Q: What does DFT-r2SCAN give for monoclinic ScCu₂Te₃ (space group C2/m, monoclinic)?
A: The volume of the conventional unit cell is 606.0 Å³, the number of atoms in the cell is 24 and the volume per atom is 25.25 Å³.

Task: estimate the DFT (LDA) result for trigonal Be₄Hg₂S₃Se₃ (space group P3m1, trigonal).
Answer: volume of the conventional unit cell 221.6 Å³, number of formula units Z 1 and volume per atom 18.47 Å³

Task: estimate the vdW-DF3-opt2 result for TiTa3Nb2C6 (space group P3m1).
Answer: volume of the conventional unit cell 131.4 Å³, number of atoms in the cell 12 and volume per atom 10.95 Å³

Task: estimate the DFT-r2SCAN result for rhombohedral MoAg₆F₁₂ (space group R3̄, rhombohedral).
Answer: volume of the conventional unit cell (hexagonal axes) 892.1 Å³, number of formula units Z 3 and volume per atom 15.65 Å³

Task: estimate the DFT (LDA) result for rhombohedral CuNiIrBa (space group R3m, rhombohedral).
Answer: volume of the conventional unit cell (hexagonal axes) 237.3 Å³ and number of formula units Z 3

Task: estimate the DFT-r2SCAN result for monoclinic Cu₃Ba₂NaS₅ (space group C2/m, monoclinic).
Answer: volume of the conventional unit cell 939.0 Å³ and number of formula units Z 4

Task: estimate the DFT-PBEsol result for rhombohedral Cd₂SeTe (space group R3̄m, rhombohedral).
Answer: volume of the conventional unit cell (hexagonal axes) 293.6 Å³ and number of atoms in the cell 12

Q: What does DFT-r2SCAN give for tetragonal Li₂BrCl (space group P4/mmm, tetragonal)?
A: The volume of the conventional unit cell (4 atoms) is 74.84 Å³.

Q: What does SevenNet-0 (machine-learned potential) give for rhombohedral InMg₃Ba₂ (space group R3̄m, rhombohedral)?
A: The volume of the conventional unit cell (hexagonal axes) is 595.0 Å³, the number of atoms in the cell is 18 and the volume per atom is 33.06 Å³.

Task: estimate the PET-OMat-S (machine-learned potential) result for monoclinic Nb₄TaP₅ (space group C2/m, monoclinic).
Answer: volume of the conventional unit cell 331.9 Å³ and number of formula units Z 2

Task: estimate the PBE+U result for orthorhombic Ti₂GdF₁₁ (space group Ibam, orthorhombic).
Answer: volume of the conventional unit cell (Z = 4) 764.4 Å³

Q: What does DFT-PBE give for ZrCo6Ge6 (space group P6/mmm)?
A: The volume of the conventional unit cell is 172.9 Å³ and the number of atoms in the cell is 13.

Q: What does r2SCAN+SOC give for SrCuSb (space group P63/mmc)?
A: The volume of the conventional unit cell is 156.6 Å³ and the number of formula units Z is 2.

Q: What does DFT-PBEsol give for zinc-blende cadmium selenide?
A: The volume of the conventional unit cell is 225.7 Å³ and the number of formula units Z is 4.

Q: What does DFT-PBE give for CrNiTe2 (space group Imm2)?
A: The volume of the conventional unit cell (16 atoms) is 325.0 Å³.

Task: estimate the DFT-r2SCAN result for orthorhombic Cu₂Pd₅Fe (space group Fmm2, orthorhombic).
Answer: volume of the conventional unit cell (32 atoms) 445.4 Å³

Q: What does DFT-r2SCAN give for hexagonal Al₄MgB (space group P6/mmm, hexagonal)?
A: The volume of the conventional unit cell (Z = 2) is 196.2 Å³.

Task: estimate the PET-OMat-S (machine-learned potential) result for Ta4V3 (space group C2/m).
Answer: volume of the conventional unit cell (14 atoms) 227.8 Å³

Q: What does DFT-r2SCAN give for tetragonal SnAlAu₂Ba (space group P4/nmm, tetragonal)?
A: The volume of the conventional unit cell is 244.8 Å³ and the number of formula units Z is 2.

Task: estimate the DFT-r2SCAN result for trigonal Fe₃LaSr₂O₉ (space group P3̄m1, trigonal).
Answer: volume of the conventional unit cell 171.5 Å³ and number of atoms in the cell 15

Q: What does r2SCANh give for rhombohedral Al₂Sc₂C₃ (space group R3̄m, rhombohedral)?
A: The volume of the conventional unit cell (hexagonal axes) is 252.2 Å³ and the number of formula units Z is 3.

Q: What does MACE-MPA-0 (machine-learned potential) give for cubic LiCu₃ (space group Pm3̄m, cubic)?
A: The volume of the conventional unit cell is 48.83 Å³, the number of formula units Z is 1 and the volume per atom is 12.21 Å³.

Q: What does GAM give for hexagonal Al₃CoSc₃Ge₂ (space group P6̄2m, hexagonal)?
A: The volume of the conventional unit cell (Z = 1) is 149.5 Å³ and the volume per atom is 16.61 Å³.

Task: estimate the DFT-r2SCAN result for TiSn2 (space group Fddd).
Answer: volume of the conventional unit cell (48 atoms) 1076 Å³